DFT results

At the DFT (r2SCAN) level, Fe₂Pd₃Pt₂ [Cmmm] shows a ħω_p of 6.06 eV, a root-mean-square Fermi velocity of 5.68 ×10⁵ m/s, a product of electrical resistivity ρ and carrier mean free path λ of 8.06 ×10⁻¹⁶ Ω m², a smallest principal plasma frequency of 2.01 eV, a maximum plasma frequency of 7.36 eV and a resistivity × MFP along the best axis of 5.52 ×10⁻¹⁶ Ω m².
At the r²SCAN+rVV10 level, K₃NdS₆Sm₂ [C2/m] (remark: 4f levels left out) shows an energy above hull (E_hull) of 1 meV atom⁻¹ and a ρ of 3.88 g/cm^3.
At the r²SCAN + spin-orbit coupling level, Cu₂MgS₂ [P3̄m1] shows an intrinsic σ/τ at 900 K of 0.0021 ×10¹⁸ per Ω m s.
According to DFT (r2SCAN), Ga₅V₂ [P4/mbm] has a V 3d electron count per atom (filled states) of 4.0, a barycentre of the filled part of the V 3d band referenced to the Fermi energy of -1.93 eV, a Ga 4s electron count per atom (filled states) of 1.0, a barycentre of the filled part of the Ga 4s band referenced to the Fermi energy of -6.84 eV, a Ga 4p electron count per atom (filled states) of 2.2 and a barycentre of the filled part of the Ga 4p band referenced to the Fermi energy of -3.90 eV.